Calculations on tetragonal LiRuO2F2 in P-421m with DFT (r2SCAN) yield a unit cell volume of 126.8 Å³, a number of formula units Z of 2 and a volume per atom of 10.57 Å³.

With PET-MAD-S 1.6 (machine-learned potential), we obtain for tetragonal ZrTiAg2In2 in P-4m2 a volume of the conventional unit cell (6 atoms) of 131.7 Å³.

Calculations on trigonal Fe2Co3Ge in P-3m1 with DFT (r2SCAN) yield a cell volume V of 138.7 Å³ and a number of atoms in the cell of 12.

With r2SCAN+rVV10, we obtain for monoclinic Li8(NO3)6(O2) in P21/c a cell volume of 629.0 Å³ and a number of formula units Z of 2.